DFT results

When SrMn7O12 (Im-3) is calculated with r²SCAN+U, the phonon contribution to the entropy (T = 50 K) is 16 J/(mol K), the phonon contribution to the entropy (T = 100 K) is 74 J/(mol K), the phonon contribution to the entropy (T = 200 K) is 228 J/(mol K), the phonon contribution to the entropy (T = 298 K) is 370 J/(mol K), the phonon contribution to the entropy (T = 600 K) is 676 J/(mol K) and the phonon contribution to the entropy (T = 1000 K) is 920 J/(mol K).
When Ti8Bi2Te (C2/m) is calculated with DFT (r2SCAN), the E_hull is 79 meV atom⁻¹, the cohesive energy (E_coh) is 4.25 eV atom⁻¹, the DOS(EF) is 0.62 per eV per atom, the band value of the electronic specific heat coefficient is 16.1 mJ/(mol K²), the density is 7.46 g cm⁻³ and the formation energy E_f calculated with spin–orbit coupling (SOC) is -0.194 eV atom⁻¹.
We ran r²SCAN+rVV10 on MgEuCsSe3 (Cmcm) and found that its E_hull is 54 meV atom⁻¹, its cohesive energy (E_coh) is 3.85 eV atom⁻¹, its DOS(EF) is 0.41 per eV per atom, its band value of the electronic specific heat coefficient is 5.76 mJ/(mol K²) and its density is 4.69 g cm⁻³.
When W5Mo5Nb2 (P2/m) (superlattice, 1/1 stacking) is calculated with PBEsol+DMFT, the Sommerfeld parameter γ is 14.84 mJ/(mol K²).